Compound; Symmetry; Theory; Result
TlCrCl3; Cc; r2SCAN+U+rVV10; conventional cell volume (Z = 8) 988.8 Å³
LuFeB4; Pbam; r2SCAN; conventional cell volume (24 atoms) 218.9 Å³